Simulation summary

## (100)-oriented IrAsS$_4$ surface (C2/m, no. 12), terminated by S over S and IrAs
r²SCAN+rVV10 results
surface energy: 0.18 J/m²

## Sc$_3$Ru$_4$Al (Pmmm, no. 47)
DFT (r2SCAN) results
elastic constant (C11): 262 GPa
elastic constant (C12): 112 GPa
elastic constant (C13): 111 GPa
elastic constant (C22): 251 GPa
elastic constant (C23): 133 GPa
elastic constant (C33): 248 GPa

## ThP4O12 (P-1)
DFT (r2SCAN) results
electron mass (at 2° from a): 49 m_e

## FePd$_9$Bi$_2$ (P4/mmm, no. 123)
r²SCAN + spin-orbit coupling results
spin magnetisation: 0.26 T

## AcSbS$_3$ (P2$_1$/m, no. 11)
r²SCAN+rVV10 results
electron mass (at 9° from a): 0.20 m_e
electron mass (along b): 0.53 m_e
electron mass (at 9° from the normal to the ab plane): 1.6 m_e

## Ni$_3$Ag$_3$Ga$_2$ (Pmmm, no. 47), at the lattice parameters of Ni$_3$Cu$_3$Ga$_2$
r²SCAN+rVV10 results
density of states within about 0.2 eV of the Fermi level: 0.349 states/eV per atom

## ZrSnS$_3$Se (Pmn2$_1$, no. 31), freestanding sheet, 2-layer
HSE06+D3 results
cleavage energy: 0.23 J/m²

## CrB-type ZrAl (Cmcm)
r²SCAN, from the Fermi surface results
mean plasma frequency: 4.50 eV

## AgPdRhF$_6$ (P4$_2$nm, no. 102)
DFT (r2SCAN) results
energy above hull: 41 meV/atom
cohesive energy: 3.47 eV/atom
density: 5.63 g/cm³

## RbGd2CuSeS3 (Cmcm)
DFT (r2SCAN) results
field gradient Vzz (Rb): -1.81 ×10²¹ V/m²
field gradient's asymmetry (Rb): 0.33
quadrupole coupling size (Rb): 5.85 MHz
highest NQR line (Rb): 2.98 MHz
field gradient Vzz (Gd): 3.15 ×10²¹ V/m²
field gradient's asymmetry (Gd): 0.23

## Co$_8$Ge$_2$B$_3$ (Pmmn, no. 59)
DFT (r2SCAN) results
calculated band gap: 0.00 eV

## NaEuCu$_2$F$_8$ (I422, no. 97)
DFT (r2SCAN) results
hole mass (in the ab plane): 19 m_e